CuInZrSe2S (space group Cmcm) by HSE06 with spin–orbit coupling -> undoped carriers of each sign (600 K) 2.4e+16 per cm³, undoped carriers of each sign (900 K) 7.3e+17 per cm³
GeIrTe (space group P21/c) by HSE06 with spin–orbit coupling -> undoped carriers of each sign (600 K) 2.4e+14 per cm³, undoped carriers of each sign (900 K) 5.1e+16 per cm³